Computed values

* ScNbRh6 [No. 187]: r2SCAN interband ε2 (3 eV) 27, interband ε2 (5 eV) 10
* bixbyite scandium oxide, Fe(i) center, in the growth regime where the defect forms most readily: r²SCAN with HSE06 band edges (remark: further charges may be stable) formation energy with Fermi level at valence band top (charge +4) -5.17 eV, formation energy with Fermi level at valence band top (charge +3) -4.55 eV, formation energy with Fermi level at valence band top (charge +2) -2.73 eV, formation energy with Fermi level at valence band top (charge 0) 4.76 eV